Compound & Symmetry & Case & Functional & Remark & Result \\
\hline
tetragonal CdCuO2 & I-42d, no. 122 & - & PBEsol & - & computed band gap 0.00 eV \\
tetragonal YIr2Ge2 & I4/mmm, no. 139 & - & r²SCAN & metallic, and in good metals electrons carry most of the heat & ratio of bulk modulus to shear modulus 1.92; speed of sound (longitudinal) 4.90 km s⁻¹; transverse sound velocity 2.72 km s⁻¹; Debye velocity 3.03 km s⁻¹; Debye temperature TD 347 K; amorphous limit of the lattice thermal conductivity 0.85 W/(m K) \\
tetragonal PuPoO4 & I4_1/amd, no. 141 & - & r²SCAN & - & me* in the ab plane 27 m₀ \\
tetragonal Hg2CdI4 & I-42m, no. 121 & - & r²SCAN+rVV10 & - & mean atomic volume 44.9 Å³ per atom \\
rhombohedral Ca3PdZn8 & R-3m, no. 166 & - & r²SCAN & - & mean atomic volume 18.1 Å³ per atom \\
rhombohedral Rb3CuTe2 & R-3c, no. 167 & - & r²SCAN+rVV10 & - & mean atomic volume 44.4 Å³ per atom \\
orthorhombic AlCrF5 & Immm, no. 71 & - & r²SCAN+U & - & average QTAIM atomic volume of Al 3.0 Å³; average QTAIM atomic volume of Cr 10.7 Å³; average QTAIM atomic volume of F 14.0 Å³ \\
tetragonal ScAg2 & I4/mmm, no. 139 & - & r²SCAN & - & per-axis rms displacement of Sc atoms from equilibrium at 0 K 0.046 Å; per-axis rms displacement of Ag atoms from equilibrium at 0 K 0.041 Å \\
orthorhombic CGe5Si2 & Pmm2, no. 25 & - & GFN1-xTB (tight binding) & - & mean atomic volume 20.1 Å³ per atom \\
(0001)-oriented trigonal EuCd2Sb2 surface & P-3m1, no. 164 & film thickness 14.9 Å & LDA & doubtful & density of electronic states g(E) within roughly 0.2 eV on either side of the Fermi level 0.521 states/eV per atom \\
orthorhombic Sm3Rh & Pnma, no. 62 & - & r²SCAN & - & (ρλ)_max (worst transport axis) 37.8 ×10⁻¹⁶ Ω m²; degree of spin polarization of the current 0.0 % \\
Ti2GaN & P63/mmc & +1.6% uniaxial strain along [1-100] & LDA & - & density of electronic states g(E) within roughly 0.2 eV on either side of the Fermi level 0.432 states/eV per atom \\
WPd9Cu2 & P4/mmm & - & r²SCAN & - & 400–700 nm absorption cross section per volume of a sphere in water in the small-particle limit 12 μm²/μm³; 700–1350 nm absorption cross section per volume of a sphere in water in the small-particle limit 3.1 μm²/μm³ \\
YNiIn2 & Cmcm & - & r²SCAN & - & u_rms(In) along a at 298 K 0.087 Å; √⟨u_b²⟩ of In at 298 K 0.089 Å; √⟨u_c²⟩ of In at 298 K 0.079 Å \\
orthorhombic NaSn3Te4 & Cmmm, no. 65 & - & PBEsol & - & intrinsic (phonon-limited) resistivity along the easy transport direction at room temperature 67.07 μΩ cm; ratio of the resistivity along the least conductive direction to that along the most conductive 1.94; Ziman resistivity ρe-ph at T = 77 K 20.85 μΩ cm; temperature coefficient of the phonon-limited resistivity at room temperature 0.340 % per K; Drude transport lifetime τtr at room temperature 6.4 fs; unscreened plasma energy ħω_p calculated with the PBEsol functional 2.87 eV \\
Ag2Co3F8 & C2/m & - & HSE06 & - & electronic contribution to the dielectric constant 2.47; refr. index 1.57; double refraction 0.034; reflectance in the transparent region below the gap 0.049; high-frequency polarizability α∞ 14.3 Å³ per formula unit \\